ReRuB₃ (space group P6₃mc, No. 186) by DFT (r2SCAN) -> net magnetic moment 0.00 μB/formula unit
kaliochalcite (KH₃Cu₂S₂O₁₀) by hybrid DFT (HSE06) (remark: other calculations of this phase find no net moment) -> net magnetic moment 2.00 μB/formula unit